AlCl₄ [C2/m] by r²SCAN+rVV10 -> me* (2° from [100]) 0.57 m_0, electron effective mass in a direction tilted 2 degrees from the perpendicular to the ab plane 12 m_0